Calculated properties

YMn2SnSi [I4mm], +1% uniaxial strain along [110] / GGA-PBEsol / average DOS within approximately ±0.4 eV of the Fermi level: 0.569 states/eV per atom / highest spin moment of any atom: 2.173 μ_B / strain energy: 0.942 meV atom⁻¹ / longitudinal stress in uniaxial tension (+) or compression (−): 1.808 GPa
Pt2TeSSe2 [C2/m] / rVV10 / average DOS within approximately ±0.4 eV of the Fermi level: 0.311 states/eV per atom / shear modulus (VRH average): 26.78 GPa / aggregate Young's modulus Y (VRH): 67.46 GPa / highest Γ-point phonon frequency of the simulation cell: 295.5 cm-1 / ν_VRH: 0.260
Ba2Mg4Au2ZnCd [P4mm], SL with (m, n) = (2, 2) / HSEsol+SOC (remark: doubtful) / average DOS within approximately ±0.4 eV of the Fermi level: 0.504 states/eV per atom
LaYNi2Au [Amm2], SL with (m, n) = (1, 1) / SCAN / average DOS within approximately ±0.4 eV of the Fermi level: 0.723 states/eV per atom